| compound | symmetry | functional | result |
|---|---|---|---|
| CuAg5 | #12 | DFT (r2SCAN) | V_zz(Cu) -0.39 ×10²¹ V/m²; asymmetry parameter of the electric field gradient at Cu 0.55; magnitude of the Cu quadrupole coupling constant 2.05 MHz; highest nuclear quadrupole resonance frequency of copper 1.08 MHz |
| Na3Ni2OsO6 | #12 | r2SCAN+U | V_zz(Ni) 0.42 ×10²¹ V/m²; magnitude of the Ni quadrupole coupling constant 1.65 MHz; highest nuclear quadrupole resonance frequency of nickel 0.826 MHz |
| Na2Sn(PO4)2 | P-3 | DFT (r2SCAN) | V_zz(P) -3.15 ×10²¹ V/m²; asymmetry parameter of the electric field gradient at P 0.00 |
| Ba3MgRu2O9 | #194 | DFT (r2SCAN) | V_zz(Mg) 0.27 ×10²¹ V/m²; asymmetry parameter of the electric field gradient at Mg 0.00; magnitude of the Mg quadrupole coupling constant 1.32 MHz; highest nuclear quadrupole resonance frequency of magnesium 0.395 MHz; V_zz(Ru) -0.76 ×10²¹ V/m²; asymmetry parameter of the electric field gradient at Ru 0.00 |
| Cs2AgAsBr6 | Fm-3m | r2SCAN+rVV10 | V_zz(Cs) 0.00 ×10²¹ V/m²; V_zz(Ag) 0.00 ×10²¹ V/m²; V_zz(As) 0.00 ×10²¹ V/m²; V_zz(Br) 37.4 ×10²¹ V/m²; asymmetry parameter of the electric field gradient at Br 0.00; magnitude of the Br quadrupole coupling constant 280 MHz |
| Dy7C2OI12 | P-1 | r2SCAN+rVV10 | V_zz(O) 1.47 ×10²¹ V/m²; asymmetry parameter of the electric field gradient at O 0.16; magnitude of the O quadrupole coupling constant 0.909 MHz; highest nuclear quadrupole resonance frequency of oxygen 0.271 MHz |
| Y4NS2 | #166 | DFT (r2SCAN) | V_zz(N) -0.28 ×10²¹ V/m²; asymmetry parameter of the electric field gradient at N 0.00; magnitude of the N quadrupole coupling constant 0.137 MHz; highest nuclear quadrupole resonance frequency of nitrogen 0.103 MHz; V_zz(S) 1.17 ×10²¹ V/m²; asymmetry parameter of the electric field gradient at S 0.00 |
| V4AuGaC2 | #187 | DFT (r2SCAN) | V_zz(Ga) -13.7 ×10²¹ V/m²; asymmetry parameter of the electric field gradient at Ga 0.00; magnitude of the Ga quadrupole coupling constant 56.4 MHz; highest nuclear quadrupole resonance frequency of gallium 28.2 MHz; asymmetry parameter of the electric field gradient at C 0.00 |